Computed values

With r2SCAN meta-GGA, we obtain for Sr₂Pd₂In intermetallic in Fdd2, No. 43 an electrons per atom (filled shells, Pd 4d) of 9.6, a band centre from the Fermi level (filled shells, Pd 4d) of -2.76 eV, an electrons per atom (filled shells, In 5s) of 1.4, a band centre from the Fermi level (filled shells, In 5s) of -5.59 eV, an electrons per atom (filled shells, In 5p) of 2.7 and a band centre from the Fermi level (filled shells, In 5p) of -1.90 eV.
With r2SCAN meta-GGA, we obtain for the manganese iron arsenide MnFe₃As₄ in Pm, No. 6 an electrons per atom (filled shells, Mn 3d) of 5.7, a band centre from the Fermi level (filled shells, Mn 3d) of -2.98 eV, an electrons per atom (filled shells, Fe 3d) of 6.8, a band centre from the Fermi level (filled shells, Fe 3d) of -2.48 eV, an electrons per atom (filled shells, As 4s) of 1.7 and a band centre from the Fermi level (filled shells, As 4s) of -11.83 eV.
With r2SCAN meta-GGA, we obtain for the erbium silver sulfide ErAgS₂ in I4₁md, No. 109 an electrons per atom (filled shells, Ag 4d) of 9.9, a band centre from the valence band top (filled shells, Ag 4d) of -3.67 eV, an electrons per atom (filled shells, Er 5d) of 1.8, an electrons per atom (filled shells, S 3p) of 4.8 and a band centre from the valence band top (filled shells, S 3p) of -3.42 eV.
Calculations on the cerium iridium germanide CeIr₂Ge₂ in P4/nmm, No. 129 with r2SCAN meta-GGA yield an electrons per atom (filled shells, Ce 5d) of 2.2, a band centre from the Fermi level (filled shells, Ce 5d) of -2.85 eV, an electrons per atom (filled shells, Ce 4f) of 1.1, a band centre from the Fermi level (filled shells, Ce 4f) of -0.48 eV, an electrons per atom (filled shells, Ir 5d) of 8.0 and a band centre from the Fermi level (filled shells, Ir 5d) of -3.07 eV.
With r2SCAN meta-GGA, we obtain for VMnRh₆ intermetallic in P4/mmm, No. 123 an electrons per atom (filled shells, V 3d) of 3.7, a band centre from the Fermi level (filled shells, V 3d) of -2.37 eV, an electrons per atom (filled shells, Mn 3d) of 5.5, a band centre from the Fermi level (filled shells, Mn 3d) of -2.84 eV, an electrons per atom (filled shells, Rh 4d) of 8.2 and a band centre from the Fermi level (filled shells, Rh 4d) of -2.98 eV.
With r2SCAN meta-GGA, we obtain for LaFe₆Ga₆ intermetallic in Immm, No. 71 an electrons per atom (filled shells, Ga 4s) of 1.2, a band centre from the Fermi level (filled shells, Ga 4s) of -6.45 eV, an electrons per atom (filled shells, Ga 4p) of 2.3 and a band centre from the Fermi level (filled shells, Ga 4p) of -3.47 eV.
Calculations on orthorhombic Ti₃Sn with r2SCAN meta-GGA yield an electrons per atom (filled shells, Ti 3d) of 3.0, a band centre from the Fermi level (filled shells, Ti 3d) of -1.31 eV, an electrons per atom (filled shells, Sn 5s) of 1.4, a band centre from the Fermi level (filled shells, Sn 5s) of -8.30 eV, an electrons per atom (filled shells, Sn 5p) of 3.3 and a band centre from the Fermi level (filled shells, Sn 5p) of -3.13 eV.
With r2SCAN meta-GGA, we obtain for the yttrium bismuth oxide YBi₃O₆ in R3̄, No. 148 an electrons per atom (filled shells, Y 4d) of 1.2, a band centre from the valence band top (filled shells, Y 4d) of -2.97 eV, an electrons per atom (filled shells, Bi 6s) of 1.7, a band centre from the valence band top (filled shells, Bi 6s) of -8.19 eV, an electrons per atom (filled shells, Bi 6p) of 1.4 and a band centre from the valence band top (filled shells, Bi 6p) of -3.46 eV.
With r2SCAN+rVV10, we obtain for Cr1 Se1 Te1 in P3m1, No. 156 an electrons per atom (filled shells, Se 4p) of 4.5 and a band centre from the Fermi level (filled shells, Se 4p) of -2.86 eV.
With r2SCAN meta-GGA, we obtain for LaHf₂Co₉ intermetallic in R3̄m, No. 166 an electrons per atom (filled shells, La 5d) of 2.8, a band centre from the Fermi level (filled shells, La 5d) of -2.94 eV, an electrons per atom (filled shells, La 4f) of 0.3, a band centre from the Fermi level (filled shells, La 4f) of -1.95 eV, an electrons per atom (filled shells, Hf 5d) of 3.1 and a band centre from the Fermi level (filled shells, Hf 5d) of -2.81 eV.
Calculations on Nb₂Mo₃ intermetallic in I4/mmm, No. 139 with r2SCAN meta-GGA yield an electrons per atom (filled shells, Nb 4d) of 4.1, a band centre from the Fermi level (filled shells, Nb 4d) of -2.22 eV, an electrons per atom (filled shells, Mo 4d) of 5.2 and a band centre from the Fermi level (filled shells, Mo 4d) of -2.24 eV.
With r2SCAN meta-GGA, we obtain for Sc10Sb3As3 in P-62m an electrons per atom (filled shells, As 4s) of 1.6, a band centre from the Fermi level (filled shells, As 4s) of -11.64 eV, an electrons per atom (filled shells, As 4p) of 4.0 and a band centre from the Fermi level (filled shells, As 4p) of -3.65 eV.